According to DFT-r2SCAN, CaHfLa2O6 in P21/c, monoclinic (T = 300 K) has a frequency below which heat is carried (50%) of 46 cm-1 and a frequency below which heat is carried (90%) of 167 cm-1.
According to DFT-r2SCAN, BaO8PdV2 in P-3, trigonal (T = 600 K) has a frequency below which heat is carried (50%) of 62 cm-1 and a frequency below which heat is carried (90%) of 514 cm-1.
At the DFT-r2SCAN level, Y3ScS6 in P21/m (at 600 K) shows a frequency below which heat is carried (50%) of 53 cm-1 and a frequency below which heat is carried (90%) of 141 cm-1.
At the r2SCAN+rVV10 level, ScCl3 in R-3 (at 600 K) shows a frequency below which heat is carried (50%) of 47 cm-1 and a frequency below which heat is carried (90%) of 130 cm-1.
According to DFT-r2SCAN, Ba2Sn3O8 in C2/m (at 300 K) has a frequency below which heat is carried (50%) of 50 cm-1 and a frequency below which heat is carried (90%) of 140 cm-1.
At the r2SCAN+rVV10 level, BiCePd in F-43m, cubic (T = 300 K) shows a frequency below which heat is carried (50%) of 51 cm-1 and a frequency below which heat is carried (90%) of 93 cm-1.
At the r2SCAN+rVV10 level, AcHICl in R3m (at 300 K) shows a frequency below which heat is carried (50%) of 37 cm-1 and a frequency below which heat is carried (90%) of 80 cm-1.
At the DFT-r2SCAN level, S3Sr2Zn in Pnma, orthorhombic (T = 600 K) shows a frequency below which heat is carried (50%) of 50 cm-1 and a frequency below which heat is carried (90%) of 127 cm-1.